DFT results

Calculations on CdZnSeTe (R3m) with WC yield a cell volume V (hexagonal axes) of 342.1 Å³, a number of formula units Z of 3 and a volume per atom of 28.50 Å³.
Calculations on Zr6AlSiC4 (P-6m2) with GGA-PBEsol yield a cell volume V (Z = 1) of 182.9 Å³.
With BLYP, we obtain for RuAl3 (Cmcm, No. 63) a cell volume V of 255.4 Å³ and a number of formula units Z of 4.
Calculations on Sr2AgMg (Amm2, No. 38) with HSEsol yield a cell volume V (8 atoms) of 279.0 Å³ and a volume per atom of 34.88 Å³.
With MACE-MPA-0 (machine-learned potential), we obtain for Ni2Cu5 (C2/m, No. 12) a cell volume V of 163.2 Å³ and a number of atoms in the cell of 14.
Calculations on Sc2Zr3TaN6 (C2/m, No. 12) with r2SCAN meta-GGA yield a cell volume V of 275.8 Å³ and a number of formula units Z of 2.
Calculations on Si2GeSn (Cm, No. 8) with SevenNet-0 (machine-learned potential) yield a cell volume V of 591.0 Å³ and a number of formula units Z of 6.
With GGA-PBE, we obtain for IrMn (P4/mmm, No. 123) (remark: doubtful: the run may have ended in a false, metastable or unconverged electronic or spin state) a cell volume V (Z = 1) of 26.89 Å³.
With r2SCAN meta-GGA, we obtain for WTe7O24 (P-1) a cell volume V (Z = 1) of 380.5 Å³ and a volume per atom of 11.89 Å³.
With PET-OMat-S (machine-learned potential), we obtain for Mn2Fe2CoNi3 (Fmmm) (remark: doubtful: the cells may differ in a second way, such as a distortion that only some of them made, so their differences needn't come from the stated change) a cell volume V of 350.4 Å³, a number of atoms in the cell of 32 and a volume per atom of 10.95 Å³.
With MACE-MPA-0 (machine-learned potential), we obtain for Ti3O2 (R-3c, No. 167) a cell volume V (hexagonal axes) of 335.7 Å³, a number of atoms in the cell of 30 and a volume per atom of 11.19 Å³.
With MACE-MPA-0+D3(BJ) (machine-learned potential), we obtain for Cd2P3I (C2/c) a cell volume V (Z = 4) of 565.7 Å³.
With PET-OMAD-S (machine-learned potential), we obtain for Ta2NbW2V4 (C2/m, No. 12) a cell volume V of 273.0 Å³ and a number of atoms in the cell of 18.
Calculations on TiNiSi-type MnCoGe with CHGNet 0.3.0 (machine-learned potential) yield a cell volume V of 157.6 Å³, a number of atoms in the cell of 12 and a volume per atom of 13.13 Å³.
With r2SCAN+U+rVV10, we obtain for Bi2NiO5 (Cc, No. 9) a cell volume V of 434.6 Å³ and a number of formula units Z of 4.
Calculations on Zr3TaSi8 (C222) with r2SCAN meta-GGA yield a cell volume V (24 atoms) of 382.9 Å³.
Calculations on Li4H4SeSO10 (P1, No. 1) with GGA-PBEsol yield a cell volume V of 214.0 Å³ and a number of formula units Z of 1.
Calculations on CoNi3Si4 (Pm, No. 6) with r2SCAN meta-GGA yield a cell volume V (8 atoms) of 94.32 Å³ and a volume per atom of 11.79 Å³.
With GGA-PBEsol, we obtain for HfCu2In (Fm-3m, No. 225) a cell volume V (Z = 4) of 251.7 Å³.
Calculations on Cu2HgSiSTe2Se (Cm, No. 8) with WC yield a cell volume V (16 atoms) of 390.6 Å³.
Calculations on MgRh3B2 (P6/mmm, No. 191) with r2SCAN meta-GGA yield a cell volume V of 74.94 Å³ and a number of formula units Z of 1.
With GGA-PBE, we obtain for ZnNiMn2O6 (R3, No. 146) a cell volume V (hexagonal axes, 30 atoms) of 292.5 Å³.
With GGA-PBEsol, we obtain for NbCu (P4/mmm, No. 123) a cell volume V of 28.94 Å³ and a number of formula units Z of 1.
Calculations on TaO2I (Cmcm, No. 63) with r2SCAN+rVV10 yield a cell volume V (Z = 4) of 304.6 Å³ and a volume per atom of 19.04 Å³.
Calculations on ordered Pt2Ge0.5Sn0.5 (P-6m2, No. 187) with MACE-MPA-0 (machine-learned potential) yield a cell volume V of 99.40 Å³, a number of atoms in the cell of 6 and a volume per atom of 16.57 Å³.
Calculations on K4Br2IClF4 (Amm2, No. 38) with r2SCAN meta-GGA yield a cell volume V of 585.5 Å³ and a number of formula units Z of 2.
Calculations on Cr3Au2Si6 (Immm, No. 71) with r2SCAN meta-GGA yield a cell volume V of 850.7 Å³ and a number of atoms in the cell of 66.
With TM, we obtain for AgNiIn3 (P3m1) a cell volume V (5 atoms) of 96.69 Å³.
With r2SCAN meta-GGA, we obtain for orthorhombic TiNiSi (Pnma, No. 62) a cell volume V of 155.5 Å³ and a number of formula units Z of 4.
Calculations on Na2Ca3PuO6 (C2/m, No. 12) with r2SCAN meta-GGA yield a cell volume V of 327.8 Å³ and a number of atoms in the cell of 24.
With r2SCAN meta-GGA, we obtain for Pb2HfZrO6 (Fm-3m) a cell volume V of 570.0 Å³, a number of formula units Z of 4 and a volume per atom of 14.25 Å³.
Calculations on Ta2TiCo9 (P-3m1, No. 164) with EAM (force field) yield a cell volume V of 149.6 Å³ and a number of formula units Z of 1.